DFT results

## Na2CuSbS4 in #38
MACE-MPA-0 (machine-learned potential) results
remark: doubtful: it relaxed to a cell whose proportions differ from the given one's by over 8%
B_0: 28 GPa

## La3Si6N11 in #100
r2SCAN results
occupation n_5d per La atom: 1.3
mean energy of the filled lanthanum 5d states measured from the valence band edge: -2.59 eV
occupation n_4f per La atom: 0.2
mean energy of the filled lanthanum 4f states measured from the valence band edge: -1.83 eV
occupation n_3p per Si atom: 1.1
mean energy of the filled silicon 3p states measured from the valence band edge: -4.85 eV

## sodium platinum sulfide Na2PtS2 in #71
MACE-MPA-0+D3(BJ) (machine-learned potential) results
min. optical phonon freq. at Γ (imag. as negative): 83.55 cm^-1

## scandium niobium oxide ScNb2O6 in #4, uniaxial [100] strain of +1%
PBEsol+DMFT results
largest persistent d-electron local moment in the paramagnet: 0.215 μB
largest instantaneous d-electron local moment: 1.413 μB
mass enhancement m*/m: 1.276

## thallium lead plutonium oxide Tl4PbPu3O12 in #229
r2SCAN results
effective mass of electrons: 4.50 m₀

## Sc2NS in #194
the RPA on formation and cohesion (on r2SCAN's orbitals) results
E_coh (RPA): 5.88 eV atom⁻¹
RPA formation energy: -2.04 eV atom⁻¹

## La4Mn5Si4O22 in #12
r2SCAN+U results
d_NN(Si–O): 1.59 angstrom
d_NN(Mn–O): 1.86 angstrom
d_NN(La–O): 2.46 angstrom

## chromium manganese iridium germanide CrMnIrGe in #216
r2SCAN with spin–orbit coupling results
spin magnetization μ₀M: 0.35 T

## La2CuGaO6 in R32
r2SCAN+U results
maximum magnetic moment on an individual atom: 0.88 μB
spontaneous magnetization: 0.00 T
E(lowest non-FM order) − E(FM): -266 meV per magnetic atom

## Pd-Pt-Ga compound Pd2Pt3Ga2 in #12
r2SCAN results
DOS at E_F with SOC: 0.47 per eV per atom

## Al2SbP in I-42d, at 1 GPa
r2SCAN results
calculated direct band gap: 1.023 eV

## Ti4Al2ON in #164
r2SCAN results
atomic volume: 12.9 Å3/atom

## Zr-V-Fe compound Zr3V4Fe2 in #2
PBEsol results
remark: the magnetic order is undecided
maximum magnetic moment on an individual atom: 0.81 μB
spontaneous magnetization: 0.03 T
unsigned degree of spin polarisation at E_F: 8 %
E(lowest non-FM order) − E(FM): 0.0 meV per magnetic atom

## K3GeTe3 in C2/c
r2SCAN+rVV10 results
modulus of elasticity in shear: 10 GPa
Young's modulus of elasticity: 24 GPa

## Fr3H2I in #164
r2SCAN+rVV10 results
main component V_zz of the EFG tensor at H: -0.019 ×10²¹ V/m²
EFG asymmetry parameter η at the H site: 0.00
magnitude of the H quadrupole coupling constant: 0.0013 MHz
highest H NQR frequency: 0.001 MHz
main component V_zz of the EFG tensor at I: 6.48 ×10²¹ V/m²
EFG asymmetry parameter η at the I site: 0.00

## Cr-Rh-Pt compound CrRh4Pt4 in #139
r2SCAN results
remark: metallic, and in good metals electrons carry most of the heat
K/G: 1.97
v_l: 5.11 km/s
transverse elastic wave velocity v_t: 2.81 km/s
mean acoustic wave velocity: 3.13 km/s
Debye temperature (Θ_D): 384 K
κ_ph,min: 1.0 W/mK

## zirconium nickel arsenide ZrNiAs in #63, -1.6% biaxial strain parallel to (001)
PBEsol+DMFT results
largest persistent d-electron local moment in the paramagnet: 0.073 μB
largest instantaneous d-electron local moment: 1.041 μB
mass enhancement m*/m: 1.102

## calcium lanthanum oxide Ca2La2O5 in #15
the learned potential PET-MAD, at its own relaxed structure and not DFT's results
equilibrium volume predicted by a machine-learned interatomic potential: 16.14 Å3/atom
MLIP formation energy (MLIP-relaxed structures): -3.327 eV atom⁻¹
ML-potential decomposition energy (negative if stable, all structures relaxed with the same potential): 152 meV atom⁻¹

## Y4MgAg2Zn in R-3m
r2SCAN results
occupation n_4d per Y atom: 2.3
occupied Y 4d band centre relative to E_F: -1.62 eV
occupation n_4d per Ag atom: 9.7
occupied Ag 4d band centre relative to E_F: -5.09 eV
occupation n_3d per Zn atom: 9.9
occupied Zn 3d band centre relative to E_F: -7.25 eV

## Fe-Ir-Pt-Ni compound Fe3Ir2Pt4Ni3 in #10
EV93 results
mean density of states in a window of roughly ±0.4 eV centred on E_F: 0.832 states/eV per atom
spin polarization near the Fermi level: -16.75 %
largest local magnetic moment (spin contribution): 3.163 μB

## Pu7SeBr12 in #148
r2SCAN+U results
occupied Br 4p band centre relative to E_F: -5.06 eV

## zirconium ruthenium zinc germanide ZrRu4Zn2Ge in #123
r2SCAN results
main component V_zz of the EFG tensor at Zr: 0.55 ×10²¹ V/m²
EFG asymmetry parameter η at the Zr site: 0.00
magnitude of the Zr quadrupole coupling constant: 2.34 MHz
highest Zr NQR frequency: 0.702 MHz
main component V_zz of the EFG tensor at Ru: -1.83 ×10²¹ V/m²
EFG asymmetry parameter η at the Ru site: 0.28

## ordered AuAlSe1.5Te0.5 in #5, 4 GPa
r2SCAN results
min. optical phonon freq. at Γ (imag. as negative): 39.87 cm^-1
relative permittivity ε_r (electronic contribution, averaged over directions): 9.042
n_avg (long-wavelength limit, mean over directions): 3.007

## C3H12CuN2O9S in #2
r2SCAN+rVV10 results
d_NN(H–O): 0.98 angstrom
d_NN(N–H): 1.02 angstrom
d_NN(H–C): 1.09 angstrom
d_NN(C–O): 1.26 angstrom
d_NN(O–S): 1.47 angstrom
d_NN(Cu–O): 1.96 angstrom